Simulation summary

Q: What does r2SCAN meta-GGA give for the Pd-Pt compound PdPt in Pmmn?
A: The cell volume per atom is 15.1 Å³/atom.

Q: What does r2SCAN meta-GGA give for Y2In3N5 (yttrium indium nitride) in P3m1?
A: The cell volume per atom is 15.2 Å³/atom.

Q: What does r2SCAN meta-GGA give for CeTh4O10 in R-3m?
A: The number of 5f electrons per thorium atom in filled states is 0.6, the barycentre of the filled part of the Th 5f band referenced to the valence band edge Ev is -1.23 eV, the number of 2p electrons per oxygen atom in filled states is 4.7 and the barycentre of the filled part of the O 2p band referenced to the valence band edge Ev is -1.58 eV.

Q: What does r2SCAN meta-GGA give for the Y-Zn-Ga compound Y3Zn2Ga9 in Immm?
A: The colour parameter L* is 83, the a* is -1, the b* (CIELAB color) is 1 and the C* (CIELAB color) is 1.

Q: What does MS1 give for RbAlAs (rubidium aluminum arsenide) in C2/m (remark: doubtful: it includes the strain energy of another functional's geometry)?
A: The ΔEf is -0.52 eV atom⁻¹.

Task: estimate the r2SCAN+rVV10 result for AgSb2TeSe3 in R-3m.
Answer: cell volume per atom 28.6 Å³/atom

Task: estimate the HSE06 hybrid DFT result for CdZnH2O2F2 in Pm.
Answer: calculated minimum direct band gap 4.193 eV

Q: What does DFT (PBEsol) give for Fe2Ca3O5I2 in I4/mmm?
A: The spin polarization ratio near the Fermi energy is -38.97 % and the max. atomic spin moment ms is 2.786 μ_B.

Task: estimate the WC result for IrGe (iridium germanide) in P63mc.
Answer: electronic DOS in a window of about ±0.2 eV centered on the Fermi energy 0.551 states/eV per atom and average Fermi velocity 5.594 10⁵ m/s

Task: estimate the r2SCAN+U result for URb2I4F2 in C2/m.
Answer: cell volume per atom 39.5 Å³/atom

Q: What does r2SCAN+rVV10 give for In4SeS3 in Pmn21?
A: The energy cost of exfoliation per unit area (ΔE_exf) is 11.9 meV/Å^2, the per-atom exfoliation energy is 37 meV/atom, the exfoliation energy relative to a lower-energy bulk stacking is 23.9 meV/Å^2, the depth of the monolayer valence band maximum below the vacuum level is 5.53 eV and the monolayer electron affinity χ is 3.78 eV.

Q: What does r2SCAN+rVV10 give for TiW(110) [bcc (110)]/cubic ZnS(110)?
A: The minimum interfacial distance is 2.41 Å and the interface dipole (ID) is 0.46 eV.